We ran r²SCAN on Tl2SiS3 (P-1, #2) and found that its V/N is 27 Å3/atom.